Pd(SO4)2 (space group C2/m), (100) surface, ending in O over S, O and 2 O
functional: r2SCAN+rVV10
scalar surface stress ½ Tr f (positive if tensile): 0.2 N/m

SmNaTe<sub>2</sub> (space group R-3m)
functional: r2SCAN + spin-orbit coupling
remark: The undoped crystal's own electrons and holes change the coefficient by 10 μV/K or more up to 10¹⁸ per cm³ at 900 K, and the second set's often at heavier doping and lower temperature too. Those values hang on the gap, and on giving electrons and holes the same relaxation time. r2SCAN usually makes a gap too narrow. In the DFT code and without spin-orbit coupling, HSE06 gives these bands a gap of 1.72 eV
equilibrium electron-hole pair density of the undoped crystal at 600 K: 1.4e+15 cm^-3
equilibrium electron-hole pair density of the undoped crystal at 900 K: 1e+17 cm^-3